Computed values

Calculations on Zr2CrNiIr2Al2 (space group P-4m2) with DFT (r2SCAN) yield an electrons per atom (filled shells, Zr 4d) of 3.2, a band centre from the Fermi level (filled shells, Zr 4d) of -3.16 eV, an electrons per atom (filled shells, Cr 3d) of 5.0, a band centre from the Fermi level (filled shells, Cr 3d) of -2.47 eV, an electrons per atom (filled shells, Ni 3d) of 8.8 and a band centre from the Fermi level (filled shells, Ni 3d) of -2.46 eV. With HSE06, with a core hole and no reference, we obtain for ferroelectric barium aluminum oxide (element: O) a mean O 1s binding energy with a core hole in HSE06 of 526.75 eV.